We ran r²SCAN on As2 Bi1 P1 Zr4 in P6̄m2 and found that its plasma frequency is 2.49 eV, its rms Fermi velocity is 4.53 ×10⁵ m/s, its resistivity times mean free path is 38.2 ×10⁻¹⁶ Ω m², its lowest plasma frequency is 1.90 eV, its highest plasma frequency is 2.74 eV and its resistivity times mean free path along best axis is 31.8 ×10⁻¹⁶ Ω m².